[PBE] AuCu3-type YIn₃: unit-cell volume (Z = 1) = 99.51 Å³
[r2SCAN] CaMgMo₂N₄ (space group P6₃/mmc, #194): conventional cell volume (Z = 2) = 166.2 Å³